DFT results

r²SCAN gives Nb₂RuIr₃ in Cmmm a Fermi-level DOS including spin-orbit effects of 0.42 per eV per atom and a binding energy per atom relative to free atoms (SOC included) of 6.92 eV atom⁻¹.
r²SCAN gives PdPtZn₆ in P4/mmm a Fermi-level DOS including spin-orbit effects of 0.27 per eV per atom.
r²SCAN gives LaYAuZn in P4mm a Fermi-level DOS including spin-orbit effects of 0.60 per eV per atom.
r²SCAN gives HfSe in I4₁md a Fermi-level DOS including spin-orbit effects of 0.013 per eV per atom.